Compound, Space group, Functional, Result
BeB2O4, Pmn21, r²SCAN, volume of the unit cell (14 atoms) 97.58 Å³
MgNi3O4, Pm-3m, r²SCAN+U, unit cell volume (Z = 1) 73.28 Å³
TiV3O8, P2/m, PBEsol, conventional cell volume 118.1 Å³; number of atoms in the cell 12
GaAlNP, Pmm2, PBE, cell volume V 62.13 Å³; number of formula units Z 1
ScIn3O6, Ibca, r²SCAN, volume of the conventional unit cell 1026 Å³; number of formula units Z 8; volume per atom 12.82 Å³
scheelite-type barium molybdate, I41/a, PET-OMat-S (machine-learned potential), cell volume V 418.1 Å³; number of atoms in the cell 24
pyrite-type platinum diantimonide, Pa-3, r²SCAN, unit cell volume (Z = 4) 275.1 Å³; volume per atom 22.92 Å³
KAlSnO4, P31c, r²SCAN, volume of the conventional unit cell 242.9 Å³; number of formula units Z 2; volume per atom 17.35 Å³
Ra4P2S, I-42d, r²SCAN+rVV10, conventional cell volume 995.4 Å³; number of formula units Z 4
MnF4, P43212, r²SCAN+U, unit cell volume (80 atoms) 1858 Å³
MgCuInTe3, Cm, PET-OMat-S+D3(BJ) (machine-learned potential), unit cell volume 369.9 Å³; number of formula units Z 2
Ru3Co, Imm2, PBEsol, volume of the conventional unit cell (Z = 2) 100.7 Å³; volume per atom 12.59 Å³
Ir2TiAl, I4/mmm, r²SCAN, cell volume V (8 atoms) 113.9 Å³
CsZnBe3F9, P-6c2, r²SCAN, cell volume (28 atoms) 391.2 Å³
Y6Pt7As5, P-62m, r²SCAN, unit cell volume 365.6 Å³; number of formula units Z 1
GaPbIO6, P312, HSE06, unit cell volume 125.2 Å³; number of formula units Z 1